Simulation summary

r2SCAN+rVV10 run on LiSO3F in C2/m finished: interlayer spacing in the crystal = 4.64 Å, d_min (interlayer, atom to atom) = 2.91 Å